First-principles data

When HoB<sub>2</sub>C<sub>2</sub> (P4/mbm, no. 127) is calculated with DFT (r2SCAN), the plasma frequency is 5.3 eV, the root-mean-square Fermi velocity is 0.80 ×10⁶ m/s, the ħω_ln is 36 meV, the ħω̄_2 is 54 meV, the product λ⟨ω²⟩ of electron-phonon coupling strength and mean-square phonon energy is 1500 meV² and the energy below which phonons contribute 50% of the EPC constant λ is 34 meV.